Calculated properties

Within r²SCAN+rVV10 with HSE06 band edges, Rh(111) on Sc2O3(110) (bixbyite structure) is found to have an Ec − EF at the interface of 2.51 eV.

Within r²SCAN with HSE06 band edges, the YSi/Si(001) metal-semiconductor junction, with segregated Al (remark: this method failed its lab check) is found to have an Ec − EF at the interface of 0.39 eV and an EF − Ev at the interface of 0.73 eV.

Within r²SCAN+rVV10 with HSE06 band edges, I4/mmm In(110) on I-42d MgGeAs2(110) (remark: this method failed a lab check: a barrier's change between two metals on one substrate) is found to have an Ec − EF at the interface of 0.74 eV and an EF − Ev at the interface of 0.77 eV.

Within r²SCAN with HSE06 band edges, VIr on AlN(0001) (remark: this method failed its lab check) is found to have an Ec − EF at the interface of 3.27 eV and an EF − Ev at the interface of 2.34 eV.

Within r²SCAN with HSE06 band edges, the Sm/AlGaN₂(10-10) metal-semiconductor junction (remark: this method failed its lab check; 4f levels left out) is found to have an Ec − EF at the interface of 1.55 eV and an EF − Ev at the interface of 2.64 eV.

Within r²SCAN with HSE06 band edges, the WGe₂/AlN(0001) metal-semiconductor junction (remark: this method failed its lab check) is found to have an Ec − EF at the interface of 3.12 eV and an EF − Ev at the interface of 2.49 eV.

the RhBi₂/Si(111) metal-semiconductor junction was studied in r²SCAN with HSE06 band edges (remark: this method failed its lab check), where its Ec − EF at the interface equals 0.55 eV and its EF − Ev at the interface equals 0.57 eV.

a LiPb(10-11) contact to InGa₃N₄(010) [wurtzite (11-20)] was studied in r²SCAN+rVV10 with HSE06 band edges (remark: this method failed a lab check: a barrier's change between two metals on one substrate), where its Ec − EF at the interface equals 0.285 eV and its EF − Ev at the interface equals 1.90 eV.

Within r²SCAN+rVV10 with HSE06 band edges, a SrGa₄(101) contact to Sr₂SnS₄(100) (remark: this method failed a lab check: a barrier's change between two metals on one substrate) is found to have an Ec − EF at the interface of 0.705 eV and an EF − Ev at the interface of 2.88 eV.

Within r²SCAN+rVV10 with HSE06 band edges, Cd(0001) bonded to scheelite-type HfGeO₄(001) is found to have an Ec − EF at the interface of 1.21 eV.

Within r²SCAN with HSE06 band edges, the Mg/In₂AsP(110) metal-semiconductor junction (remark: this method failed a lab check: a barrier's change between two contacts on one III–V crystal; this method failed a lab check: a barrier's change between two nitrides or other such compounds on Si or Ge) is found to have an Ec − EF at the interface of -0.25 eV and an EF − Ev at the interface of 1.00 eV.

P4/mmm TiAl(110) on Cmcm Sr3Sn2O7(100) was studied in r²SCAN+rVV10 with HSE06 band edges (remark: this method failed a lab check: a barrier's change between two metals on one substrate), where its Ec − EF at the interface equals -0.20 eV and its EF − Ev at the interface equals 4.33 eV.

Within r²SCAN+rVV10 with HSE06 band edges, an Au(110) contact to Li₂AgSb(110), fit 3 (remark: this method failed a lab check: a barrier's change between two metals on one substrate) is found to have an Ec − EF at the interface of 0.958 eV and an EF − Ev at the interface of -0.293 eV.

Within r²SCAN+rVV10 with HSE06 band edges, Pm-3m HfRu(110) on P63/mmc MgMoN2(0001) (remark: this method failed a lab check: a barrier's change between two metals on one substrate) is found to have an Ec − EF at the interface of 1.55 eV and an EF − Ev at the interface of -0.27 eV.

Within r²SCAN with HSE06 band edges, the MoNi₄/InGaAs₂(110) metal-semiconductor junction (remark: this method failed its lab check) is found to have an Ec − EF at the interface of -0.08 eV and an EF − Ev at the interface of 0.60 eV.

Within r²SCAN with HSE06 band edges, the ScAs/BP(001) metal-semiconductor junction (remark: this method failed a lab check: a barrier's change between two contacts on one III–V crystal; this method failed a lab check: a barrier's change between two nitrides or other such compounds on Si or Ge) is found to have an Ec − EF at the interface of 1.03 eV and an EF − Ev at the interface of 0.913 eV.

an Au(111) contact to CaGa₄O₇(110) was studied in r²SCAN+rVV10 with HSE06 band edges (remark: this method failed a lab check: a barrier's change between two metals on one substrate), where its Ec − EF at the interface equals 2.02 eV and its EF − Ev at the interface equals 2.47 eV.

the Mg(0001)–ML SnS interface was studied in r²SCAN+rVV10 with HSE06 band edges (remark: this method failed a lab check: a barrier's change between two contacts, against spectra), where its Ec − EF at the interface equals 0.645 eV and its EF − Ev at the interface equals 1.493 eV.

an YPt₃(100) contact to Ba₂CaWO₆(001) was studied in r²SCAN+rVV10 with HSE06 band edges (remark: this method failed a lab check: a barrier's change between two metals on one substrate), where its Ec − EF at the interface equals 0.78 eV and its EF − Ev at the interface equals 3.46 eV.

the TiC(100)–ML WSSe (Se side down) interface was studied in r²SCAN+rVV10 with HSE06 band edges (remark: this method failed a lab check: a barrier's change between two contacts, against spectra), where its Ec − EF at the interface equals 1.20 eV and its EF − Ev at the interface equals 0.735 eV.

Within r²SCAN+rVV10 with HSE06 band edges, P4/mmm TiAl(001) on Ia-3 Y2O3(110) (remark: this method failed a lab check: a barrier's change between two metals on one substrate) is found to have an Ec − EF at the interface of 0.940 eV and an EF − Ev at the interface of 4.74 eV.

Within r²SCAN with HSE06 band edges, Tl on Ge(111) is found to have an Ec − EF at the interface of 0.61 eV and an EF − Ev at the interface of 0.04 eV.

a WC(11-20) contact to Ba₂OTe(001) was studied in r²SCAN+rVV10 with HSE06 band edges (remark: this method failed a lab check: a barrier's change between two metals on one substrate), where its Ec − EF at the interface equals 0.421 eV and its EF − Ev at the interface equals 2.00 eV.

Within r²SCAN with HSE06 band edges, the α-FeSi₂/SiGe(110) metal-semiconductor junction is found to have an Ec − EF at the interface of 0.676 eV and an EF − Ev at the interface of 0.358 eV.

Within r²SCAN+rVV10 with HSE06 band edges, a Zn(0001) contact to hexagonal BN(0001), fit 2 (remark: this method failed a lab check: a barrier's change between two metals on one substrate) is found to have an Ec − EF at the interface of 2.53 eV and an EF − Ev at the interface of 2.98 eV.

Within r²SCAN+rVV10 with HSE06 band edges, the Ir(110)–ML GaSe interface (remark: this method failed a lab check: a barrier's change between two contacts, against spectra) is found to have an Ec − EF at the interface of 0.988 eV and an EF − Ev at the interface of 2.00 eV.

a TiSi₂(010) (Fddd) contact to Mg₂PN₃(100) was studied in r²SCAN+rVV10 with HSE06 band edges (remark: this method failed a lab check: a barrier's change between two metals on one substrate), where its Ec − EF at the interface equals 2.65 eV and its EF − Ev at the interface equals 2.50 eV.

Within r²SCAN+rVV10 with HSE06 band edges, the In(101)–ML GaSe interface (remark: this method failed a lab check: a barrier's change between two contacts, against spectra) is found to have an Ec − EF at the interface of 0.601 eV and an EF − Ev at the interface of 2.387 eV.

a TaS₂(0001) contact to Sr₂Nb₂O₇(010) was studied in r²SCAN+rVV10 with HSE06 band edges (remark: this method failed a lab check: a barrier's change between two metals on one substrate), where its Ec − EF at the interface equals 2.66 eV and its EF − Ev at the interface equals 1.39 eV.

Within r²SCAN with HSE06 band edges, the NiSi/ZnSe(110) metal-semiconductor junction (remark: this method failed a lab check: a barrier's change between two contacts on one III–V crystal; this method failed a lab check: a barrier's change between two nitrides or other such compounds on Si or Ge) is found to have an Ec − EF at the interface of 0.87 eV and an EF − Ev at the interface of 1.42 eV.

a Be(0001) contact to Sr₂ZnN₂(001) was studied in r²SCAN+rVV10 with HSE06 band edges (remark: this method failed a lab check: a barrier's change between two metals on one substrate), where its Ec − EF at the interface equals 1.28 eV and its EF − Ev at the interface equals 0.34 eV.

Fm-3m Cu(100) on P-62m SrP(10-10) was studied in r²SCAN+rVV10 with HSE06 band edges (remark: this method failed a lab check: a barrier's change between two metals on one substrate), where its Ec − EF at the interface equals 0.308 eV and its EF − Ev at the interface equals 0.827 eV.